## Ge2Ho2Mg in P4/mbm, No. 127
r²SCAN results
resistivity–mean free path product along the worst axis: 46.2 ×10⁻¹⁶ Ω m²

## Ba2CaZn3 in Cmmm
r²SCAN results
resistivity–mean free path product along the worst axis: 26.4 ×10⁻¹⁶ Ω m²

## Zr3GeC in Cmcm
r²SCAN results
resistivity–mean free path product along the worst axis: 25.3 ×10⁻¹⁶ Ω m²

## Ge2NiRh in Pmn21, No. 31
r²SCAN results
resistivity–mean free path product along the worst axis: 31.4 ×10⁻¹⁶ Ω m²

## F5FrHg in Imma, No. 74
r²SCAN results
resistivity–mean free path product along the worst axis: 187 ×10⁻¹⁶ Ω m²
charge-current spin polarization Pj: -50 %

## Ca5Sn5Zn2 in Immm, No. 71
r²SCAN results
resistivity–mean free path product along the worst axis: 46.0 ×10⁻¹⁶ Ω m²

## Ge6ScV6 in P6/mmm, No. 191
r²SCAN results
resistivity–mean free path product along the worst axis: 46.0 ×10⁻¹⁶ Ω m²

## GaPd8Pt2 in C2/m, No. 12
r²SCAN results
resistivity–mean free path product along the worst axis: 12.0 ×10⁻¹⁶ Ω m²

## Ga3Rh2Sr in P6/mmm, No. 191
r²SCAN results
resistivity–mean free path product along the worst axis: 19.8 ×10⁻¹⁶ Ω m²

## FeGa2Ru3 in P4/mmm, No. 123
r²SCAN results
resistivity–mean free path product along the worst axis: 16.3 ×10⁻¹⁶ Ω m²

## IrPtTi2 in P4/mmm, No. 123
r²SCAN results
resistivity–mean free path product along the worst axis: 15.4 ×10⁻¹⁶ Ω m²

## Ag2LaScSn2 in P3m1, No. 156
r²SCAN results
resistivity–mean free path product along the worst axis: 124 ×10⁻¹⁶ Ω m²

## AlCa2Mg5Zn2 in P4/mbm, No. 127
r²SCAN results
resistivity–mean free path product along the worst axis: 17.0 ×10⁻¹⁶ Ω m²

## Al3CuSc2 in Pmm2, No. 25
r²SCAN results
resistivity–mean free path product along the worst axis: 19.3 ×10⁻¹⁶ Ω m²

## Y3Ni4 in Cmcm
r²SCAN results
resistivity–mean free path product along the worst axis: 53.8 ×10⁻¹⁶ Ω m²

## Pt5Si2Y in Immm, No. 71
r²SCAN results
resistivity–mean free path product along the worst axis: 25.7 ×10⁻¹⁶ Ω m²

## CaGe2Rh in Immm, No. 71
r²SCAN results
resistivity–mean free path product along the worst axis: 33.4 ×10⁻¹⁶ Ω m²

## Ca2Ge3InIr2 in Cm, No. 8
r²SCAN results
resistivity–mean free path product along the worst axis: 28.0 ×10⁻¹⁶ Ω m²

## Pd3Cu2Au6 in P-1
r²SCAN results
resistivity–mean free path product along the worst axis: 14.8 ×10⁻¹⁶ Ω m²

## AgMg2Pd6 in P42/mnm, No. 136
r²SCAN results
resistivity–mean free path product along the worst axis: 32.6 ×10⁻¹⁶ Ω m²

## Ba2NbO6U in C2/m, No. 12
r2SCAN+U results
resistivity–mean free path product along the worst axis: 81.7 ×10⁻¹⁶ Ω m²
charge-current spin polarization Pj: 100 %

## YbB4 in P4/mbm
r²SCAN results
resistivity–mean free path product along the worst axis: 40.2 ×10⁻¹⁶ Ω m²

## AsLa4Se3 in Cmmm, No. 65
r2SCAN+rVV10 results
resistivity–mean free path product along the worst axis: 18.1 ×10⁻¹⁶ Ω m²

## Co3Si2Zr in P6/mmm, No. 191
r²SCAN results
resistivity–mean free path product along the worst axis: 25.2 ×10⁻¹⁶ Ω m²

## Ni3Zn5 in I4/mmm, No. 139
r²SCAN results
resistivity–mean free path product along the worst axis: 13.5 ×10⁻¹⁶ Ω m²

## Mn3Ta2S8 in Pbam
r²SCAN results
resistivity–mean free path product along the worst axis: 521 ×10⁻¹⁶ Ω m²
charge-current spin polarization Pj: -100 %

## AsAuTe in Cm, No. 8
r2SCAN+rVV10 results
resistivity–mean free path product along the worst axis: 24.0 ×10⁻¹⁶ Ω m²

## ZrTi3Pd2 in P4mm
r²SCAN results
resistivity–mean free path product along the worst axis: 22.4 ×10⁻¹⁶ Ω m²

## Ag3Hf3S8 in R-3m
r²SCAN results
resistivity–mean free path product along the worst axis: 53.3 ×10⁻¹⁶ Ω m²

## La2GeS in R-3m
r2SCAN+rVV10 results
resistivity–mean free path product along the worst axis: 128 ×10⁻¹⁶ Ω m²

## Ni2O6Te in P42/mnm, No. 136
r2SCAN+U results
resistivity–mean free path product along the worst axis: 89.0 ×10⁻¹⁶ Ω m²
charge-current spin polarization Pj: 100 %

## Au2Ba5Mg in I4/mcm, No. 140
r²SCAN results
resistivity–mean free path product along the worst axis: 53.2 ×10⁻¹⁶ Ω m²
charge-current spin polarization Pj: 36 %